According to r2SCAN, TaPd₅Cu₂ (space group I4/mmm) has a formation energy from the elements of -0.3 eV/atom. According to PET-OMat-S (machine-learned potential), GdCdAsO (space group P4/nmm) ((001)-plane biaxial strain: -2.4%, cell clamped out of plane) has an elastic strain energy of 13.22 meV atom⁻¹ and a mean in-plane stress σ∥ (positive = tensile) of -4.769 GPa. At the r2SCAN level, Mn₂VAl (space group Fm3̄m) shows a bare intraband plasma frequency ħω_p of 4.25 eV, an energy of the lowest-lying plasmon of 16.09 eV, a solar absorptance αs (opaque) of 48 %, a visible transmittance T_vis at a film thickness of 10 nm of 25 % and a mean imaginary dielectric constant ε₂ due to interband transitions at wavelengths of 800 to 2500 nm of 19. At the r2SCAN level, TaO2Br (space group P6/mmm) shows a formation energy from the elements of -2.5 eV/atom.